{"compound": "alpha-ZrI2", "space_group": "P21/m", "system": "self-trapped hole", "method": "r2SCAN+rVV10", "remark": "no self-trapped carrier was found", "trapping energy E_trap [eV]": 0.00}
{"compound": "MgHgCd2Se4", "space_group": "I-42m", "system": "self-trapped hole", "method": "r2SCAN+rVV10", "remark": "no self-trapped carrier was found", "trapping energy E_trap [eV]": 0.00}
{"compound": "C2H8NNaO6P2", "space_group": "P-1", "system": "self-trapped hole polaron", "method": "r2SCAN+rVV10", "trapping energy E_trap [eV]": 1.06, "level energy relative to the VBM (E − E_VBM) [eV]": 2.76, "strain energy of the distorted lattice [eV]": 1.70}
{"compound": "AgMg2InSe4 (silver magnesium indium selenide)", "space_group": "I-42m", "system": "electron self-trapping", "method": "r2SCAN+rVV10", "remark": "no self-trapped carrier was found", "trapping energy E_trap [eV]": 0.00}
{"compound": "BaCu2GeS4", "space_group": "P3121", "system": "self-trapped hole polaron", "method": "r2SCAN", "remark": "no self-trapped carrier was found", "trapping energy E_trap [eV]": 0.00}
{"compound": "Ba2VN3", "space_group": "Cmce", "system": "self-trapped electron", "method": "r2SCAN", "remark": "no self-trapped carrier was found", "trapping energy E_trap [eV]": 0.00}
{"compound": "Rb2Cd(SeO3)2", "space_group": "R-3m", "system": "self-trapped hole", "method": "r2SCAN", "trapping energy E_trap [eV]": 0.88, "level energy relative to the VBM (E − E_VBM) [eV]": 2.05, "strain energy of the distorted lattice [eV]": 1.17, "hopping activation energy Ea [eV]": 0.37}
{"compound": "ordered Sn0.5Ge0.5O2", "space_group": "I41md", "system": "electron self-trapping", "method": "r2SCAN", "remark": "no self-trapped carrier was found", "trapping energy E_trap [eV]": 0.00}